DFT results

crystal & space group & functional & result \\
\hline
tungsten disulfide & #194 & LDA & volume of the unit cell 102.5 Å³; number of atoms in the cell 6 \\
copper & #191 & PET-OMat-S (machine-learned potential) & volume of the unit cell 36.01 Å³; number of atoms in the cell 3; volume per atom 12.00 Å³ \\
AuCu3Sn4 & #164 & PET-MAD-S 1.6 (machine-learned potential) & volume of the unit cell 157.7 Å³; number of atoms in the cell 8; volume per atom 19.71 Å³ \\
CdMgW2O8 & P2 & SevenNet-l3i5 (machine-learned potential) & volume of the unit cell 148.5 Å³; number of atoms in the cell 12 \\
La4SbSeS2 & #47 & PET-MAD-S 1.6 (machine-learned potential) & volume of the unit cell (Z = 1) 228.3 Å³; volume per atom 28.53 Å³ \\
Sr2ZrGeO6 & Fm-3m & r²SCAN & volume of the unit cell (40 atoms) 497.8 Å³ \\
TiSiOF6 & #161 & r²SCAN+rVV10 & volume of the unit cell (hexagonal axes, 162 atoms) 2296 Å³ \\
Sr(OH)Br & C2/m & r²SCAN & volume of the unit cell 332.3 Å³; number of atoms in the cell 16 \\
Al4Cu & #166 & GGA-PBEsol & volume of the unit cell (hexagonal axes, 15 atoms) 225.8 Å³; volume per atom 15.05 Å³ \\
SrLi2AsH & #63 & PET-OMat-S (machine-learned potential) & volume of the unit cell (Z = 4) 349.0 Å³ \\
HfLaO3F & #9 & r²SCAN & volume of the unit cell 342.2 Å³; number of formula units Z 4 \\
SnNi & #55 & r²SCAN & volume of the unit cell 523.2 Å³; number of formula units Z 16; volume per atom 16.35 Å³ \\
phosphorus & #205 & r²SCAN+D3(BJ) & volume of the unit cell (8 atoms) 280.0 Å³; volume per atom 35.00 Å³ \\
InZnNi6 & #187 & r²SCAN & volume of the unit cell 95.50 Å³; number of formula units Z 1 \\
calcium metavanadate & #12 & r²SCAN+U & volume of the unit cell 255.2 Å³; number of atoms in the cell 18; volume per atom 14.18 Å³ \\
InPd2Zn & #225 & PET-OMat-S (machine-learned potential) & volume of the unit cell 261.0 Å³; number of formula units Z 4 \\
NaCl-type indium monotelluride & - & LDA & volume of the unit cell (8 atoms) 224.5 Å³ \\
AgCuPdSn & Pmn21 & LAK & volume of the unit cell 141.1 Å³; number of formula units Z 2; volume per atom 17.64 Å³ \\
GaAg2CaS4 & #121 & r²SCAN & volume of the unit cell 334.3 Å³; number of atoms in the cell 16 \\
CuAuY2 & #123 & LDA & volume of the unit cell (4 atoms) 82.80 Å³; volume per atom 20.70 Å³ \\
In5MnLa & #123 & GGA-PBEsol & volume of the unit cell (7 atoms) 167.3 Å³ \\
CdZnNaKSbP & #156 & LDA & volume of the unit cell 147.4 Å³; number of atoms in the cell 6; volume per atom 24.57 Å³ \\
PbTl2HgBr4 & #12 & GGA-PBEsol & volume of the unit cell (16 atoms) 518.2 Å³ \\
SrLaRu2O6 & I4/mmm & r²SCAN & volume of the unit cell (Z = 4) 494.8 Å³; volume per atom 12.37 Å³ \\
RhNa5O5 & #12 & r²SCAN & volume of the unit cell 277.9 Å³; number of atoms in the cell 22 \\
ZrRbF5 & #2 & PBE0 & volume of the unit cell 619.9 Å³; number of atoms in the cell 42 \\
Ba2Au & Cmce & LDA & volume of the unit cell 545.3 Å³; number of atoms in the cell 12 \\
Ga5NiTaTi & #123 & r²SCAN & volume of the unit cell (Z = 1) 120.0 Å³ \\
CaCs4Br6 & #167 & r²SCAN+rVV10 & volume of the unit cell (hexagonal axes) 2710 Å³; number of formula units Z 6; volume per atom 41.06 Å³ \\
Y3Cu3SiGe2 & P-62m & LDA & volume of the unit cell 155.3 Å³; number of atoms in the cell 9 \\
In2Ge2O5 & #164 & r²SCAN+rVV10 & volume of the unit cell (Z = 1) 119.5 Å³; volume per atom 13.27 Å³ \\
LaSiGeTaO8 & #119 & MACE-MPA-0+D3(BJ) (machine-learned potential) & volume of the unit cell 295.9 Å³; number of atoms in the cell 24 \\